Computed values

RbK₃As₂O₅ [Cm] was studied in HSE, where its theoretical least direct gap equals 4.62 eV and its theoretical band gap with spin-orbit coupling equals 4.55 eV.
Within r²SCAN, Sc₂PdGa intermetallic [P4/mmm] is found to have a resistivity times mean free path along worst axis of 14.7 ×10⁻¹⁶ Ω m².
Within HSE06+D3, S [Cmme] is found to have a lowest optical phonon at the zone centre (negative if imaginary) of -34.83 cm⁻¹.
Mg₃Pd₄Au intermetallic [Cmmm] was studied in r²SCAN, where its shear modulus equals 50 GPa and its Young's modulus equals 132 GPa.
PtAgAu intermetallic [P3m1] was studied in r²SCAN, where its colour CIELAB (L*) equals 84, its colour CIELAB (a*) equals 0.00, its colour CIELAB (b*) equals 7 and its colour CIELAB (C*) equals 7.
Within the study of doping limits (r2SCAN+rVV10, against HSE06's band edges), Cu5Al25TeS39 [P1] is found to have a n-type doping limit below the conduction-band bottom of 0.63 eV, a p-type doping limit above the valence-band top of 0.78 eV and a lower doping limit of 0.63 eV.
the yttrium nickel boride Y₃Ni₁₃B₂ [P6/mmm] was studied in r²SCAN, where its net magnetic moment equals 0.00 μB/atom. In experiments on Y3Ni13B2 (phase not stated), the saturation moment per atom is 0.0139 μB (5 K, in 5 T, weak ferromagnetism).
Within r²SCAN, the AlBa/a-Al₂O₃ interface (remark: a learned potential made the glass) is found to have a work function of the parted electrode of 2.279 eV and a unrelaxed work of separation of 1.754 J/m².
RbTl(HF₂)₂ [I422] was studied in r²SCAN, where its electron density of states mass equals 2.1 m_e, its effective density of conduction states at 300 K equals 7.8e+19 per cm³, its distance to the next conduction band equals 1.35 eV, its hole mass equals 1.2 m_e, its hole density of states mass equals 1.2 m_e and its effective density of valence states at 300 K equals 3.3e+19 per cm³.
Within r²SCAN, YRu intermetallic [P6₃/mmc] is found to have a resistivity times mean free path, ρλ (in the basal plane) of 41.58 10⁻¹⁶ Ω m² and a resistivity times mean free path, ρλ (along c) of 6.535 10⁻¹⁶ Ω m².
Within r2SCAN+U, Cu₂MnSbO₄ [P3̄m1] is found to have a theoretical band gap with spin-orbit coupling of 0.00 eV.
Sc3Cu2Al4 [C2/m] was studied in r²SCAN, where its nearest neighbours (Cu–Al) equals 2.45 Å, its nearest neighbours (Sc–Al) equals 2.88 Å and its nearest neighbours (Sc–Cu) equals 2.93 Å.
YCrFe₁₁ intermetallic [Imm2] was studied in r2SCAN + SOC, where its magnetic anisotropy constant equals 0.33 MJ/m³, its magnetic anisotropy energy equals 0.030 meV per magnetic atom, its magnetic anisotropy field equals 0.50 T, its magnetic hardness parameter equals 0.39, its bound on the energy product equals 458 kJ/m³ and its spin magnetisation equals 1.65 T.
Within r²SCAN, Pd3Te [I-4] is found to have a bulk modulus of 135 GPa.
Within r²SCAN, VAu intermetallic [P4/nmm] is found to have a density of states within about 0.2 eV of the Fermi level of 0.615 states/eV per atom, a spin polarisation near the Fermi level of 24.11 %, a largest spin moment on one atom of 0.844 μB, a Drude plasma energy (mean over directions) of 4.336 eV, a Drude plasma energy (in the basal plane) of 4.862 eV and a Drude plasma energy (along c) of 3.021 eV.
InHOSe [P2₁/m] (with the lattice vectors of LuHOSe) was studied in CAM-B3LYP, where its theoretical band gap equals 3.04 eV.
SrSiH [R-3m] was studied in r²SCAN, where its unscreened plasma energy of free electrons equals 2.08 eV, its least unscreened plasma energy over polarisations equals 0.73 eV, its lowest plasmon equals 12.70 eV, its interband onset equals 0.57 eV, its sunlight absorbed by an opaque piece equals 69 % and its daylight through a 10 nm film equals 50 %.
alpha-PbO [P4/nmm] was studied in r2SCAN+rVV10, where its formation energy equals -1.27 eV/atom. Experiment gives it a formation enthalpy of -219 kJ/mol (α, tetragonal).
Within r2SCAN+U, Sr2La2MgMnO8 [P4/mmm] is found to have a theoretical band gap of 0.53 eV.
the manganese copper nitride Mn₂Cu₂N [P4/mmm] was studied in optB86b-vdW, where its theoretical band gap equals 0.00 eV.
Within r²SCAN, the iron platinum oxide FePt₃O₈ [P6₃mc] is found to have a theoretical whole band gap of the insulating spin of 1.42 eV.
Within r²SCAN, the calcium zirconium boride CaZrB₄ [P6/mmm] is found to have a states at the Fermi level per eV per atom of its element (Ca 3d) of 0.57, a states at the Fermi level per eV per atom of its element (Zr 4d) of 0.45 and a states at the Fermi level per eV per atom of its element (B 2p) of 0.13.
Within r2SCAN+rVV10 shifted to the HSE06 gap, NbOBr₂ [C2] is found to have a refractive index at 589 nm (perpendicular to the bc plane) of 2.32, a refractive index at 589 nm (along b) of 2.48 and a refractive index at 589 nm (along c) of 2.97.
Sr₄PI₅ [C2/m] was studied in r2SCAN+rVV10, where its theoretical least direct gap with spin-orbit coupling equals 2.32 eV.
A (1 0 0)-oriented surface of CoGa₄ intermetallic [Im3̄m] (Co-terminated, with 4 Ga beneath) was studied in r²SCAN, where its work function equals 4.34 eV.
A neutral W-on-Se antisite defect (next to 2 Ta and 1 W) in tantalum tungsten selenide TaWSe₄ [Pmma] (pure-element reservoirs, 24-atom supercell) was studied in r2SCAN+rVV10, where its formation energy equals 4.73 eV.
H vacancy in C7H10N2 [P21/c] was studied in DD-RSH-CAM (remark: further charges may be stable), where its transition level above valence band (+1/0) equals 0.22 eV, its transition level below conduction band (+1/0) equals 5.82 eV, its transition level above valence band (0/-1) equals 2.98 eV and its transition level below conduction band (0/-1) equals 3.07 eV.
Within r²SCAN, the calcium indium silicide Ca₂InSi₂ [P4/mbm] is found to have a colour CIELAB (L*) of 74, a colour CIELAB (a*) of -4, a colour CIELAB (b*) of -3 and a colour CIELAB (C*) of 5.
Within r2SCAN+U and HSE06, the cobalt titanium vanadium oxide CoTiV₄O₁₂ [C2] is found to have an elastic constant (C11) of 107 GPa, an elastic constant (C12) of 57.0 GPa, an elastic constant (C13) of 31.9 GPa, an elastic constant (C22) of 109 GPa, an elastic constant (C23) of 31.3 GPa and an elastic constant (C33) of 91.2 GPa.
Li2S2 [P42/mnm] was studied in r2SCAN shifted to the HSE06 gap, where its onset of direct absorption at 1 per μm equals 3.45 eV, its theoretical onset above band gap equals 0.61 eV, its onset of direct absorption at 10 per μm equals 4.26 eV, its direct absorption at 589 nm equals 0.00 per μm and its efficiency of an ideal solar cell 0.5 μm thick by direct absorption equals 1.2 %.
Within HSE, the barium palladium hydride Ba₂PdH₄ [Pnma] is found to have an electronic permittivity of 6.09, a refractive index of 2.47, a birefringence of 0.082, a reflectance below the gap of 0.179 and an electronic polarisability of 17.8 Å³ per formula unit.
Within HSE06+D3(BJ), C₂N₂O [Pbca] is found to have a mean electron effective mass of 0.83 m_e.